Simulation summary

At the r2SCAN+rVV10 level, Cs$_2$Rb$_3$NaCl$_6$ [C2/m] shows a mean atoms-in-molecules (AIM) charge on Cs of 0.84 e, a mean atoms-in-molecules (AIM) charge on Rb of 0.85 e, a mean atoms-in-molecules (AIM) charge on Na of 0.90 e and a mean atoms-in-molecules (AIM) charge on Cl of -0.86 e.
According to DFT (r2SCAN), TlBO$_2$ (thallium(I) metaborate) [P4$_1$] has a mean atoms-in-molecules (AIM) charge on Tl of 0.74 e, a mean atoms-in-molecules (AIM) charge on B of 2.42 e and a mean atoms-in-molecules (AIM) charge on O of -1.58 e.
According to r2SCAN+U+rVV10, Ni$_2$CoCl$_6$ [C2/m] has a mean atoms-in-molecules (AIM) charge on Ni of 1.16 e, a mean atoms-in-molecules (AIM) charge on Co of 1.26 e and a mean atoms-in-molecules (AIM) charge on Cl of -0.60 e.
According to r2SCAN+rVV10, RhTe$_2$S$_6$ [C2/m] has a mean atoms-in-molecules (AIM) charge on Rh of 0.63 e, a mean atoms-in-molecules (AIM) charge on Te of 1.23 e and a mean atoms-in-molecules (AIM) charge on S of -0.52 e.